DFT results

Compound; Symmetry; Functional; Remark; Result
tetragonal CdBe3Te4; I-42m; vdW-DF3-opt2; -; total spin moment per formula unit 0.00 μB
tetragonal Ni6RuZn; I4_1/amd; DFT (r2SCAN); -; total magnetic moment per formula unit 2.1 μB
Ho3Mg2P4; R-3m; DFT (r2SCAN); 4f moments left out; magnetic moment 0.00 μB per formula unit
BiAuTe2; P3m1; r²SCAN+rVV10; -; total spin moment 0.00 μB per formula unit